Pb$_{5}$SnS$_{4}$Se$_{2}$ [No. 164] by GGA-PBEsol → elastic tensor component C$_{44}$ 50.04 GPa, VRH Poisson's ratio 0.269, polycrystalline longitudinal sound velocity 3.611 km/s, transverse elastic wave velocity in the polycrystal 2.028 km/s, θ$_{D}$ from the mean sound velocity 226.3 K
Ba$_{2}$PtCuSb$_{2}$ [No. 187] by r²SCAN → atomic volume 30 Å^3/atom
IrSi(011) on trigonal SiO$_{2}$(10$\bar{1}$0) by r2SCAN+rVV10 → minimum distance across the interface d$_{min}$ 1.63 Å
C$_{11}$H$_{18}$O$_{3}$S$_{2}$ [No. 5] by HSE → calculated minimum direct energy gap 4.20 eV, calculated E$_{g}$ (with SOC) 4.20 eV